When La2Pd4AuGe3 [P-4m2] is calculated with r2SCAN, the mean Bader charge (La) is 1.66 e, the mean Bader charge (Pd) is -0.65 e, the mean Bader charge (Au) is -0.59 e and the mean Bader charge (Ge) is -0.05 e. We ran r2SCAN on Pa3As4 [I-43d] and found that its mean Bader charge (Pa) is 1.76 e and its mean Bader charge (As) is -1.32 e. When SrB6 [Pm-3m] is calculated with r2SCAN, the mean Bader charge (Sr) is 1.55 e and the mean Bader charge (B) is -0.26 e. When LaY2ScIn4 [R-3m] is calculated with r2SCAN, the mean Bader charge (La) is 1.10 e, the mean Bader charge (Y) is 1.42 e, the mean Bader charge (Sc) is 1.33 e and the mean Bader charge (In) is -1.32 e. We ran r2SCAN on Zr2FePdCu2In2 [P-4m2] and found that its mean Bader charge (Zr) is 1.45 e, its mean Bader charge (Fe) is -0.56 e, its mean Bader charge (Pd) is -1.14 e, its mean Bader charge (Cu) is -0.55 e and its mean Bader charge (In) is -0.05 e. We ran r2SCAN+rVV10 on Rb4Sb2S5 [Cm] and found that its mean Bader charge (Rb) is 0.82 e, its mean Bader charge (Sb) is 1.08 e and its mean Bader charge (S) is -1.08 e. We ran r2SCAN on La2Co4Ge3P [P4mm] and found that its mean Bader charge (La) is 1.54 e, its mean Bader charge (Co) is -0.17 e, its mean Bader charge (Ge) is -0.49 e and its mean Bader charge (P) is -0.91 e. When Ta3WRu2 [Imma] is calculated with r2SCAN, the mean Bader charge (Ta) is 1.07 e, the mean Bader charge (W) is -0.76 e and the mean Bader charge (Ru) is -1.22 e.